| Crystal | Space group | Method | Result |
|---|---|---|---|
| PdAs2O6 | No. 162 | r²SCAN | gap slope with pressure 1.8 meV/GPa; calculated gap slope with log volume -0.28 eV; calculated least direct gap slope with log volume -0.34 eV; log moment slope with log volume -0.01; hydrostatic bulk modulus 154 GPa |
| TlSn2Cl5 | No. 140 | r2SCAN+rVV10 | rms displacement along one axis at 0 K (Tl) 0.049 Å; rms displacement along one axis at 0 K (Sn) 0.053 Å; rms displacement along one axis at 0 K (Cl) 0.066 Å |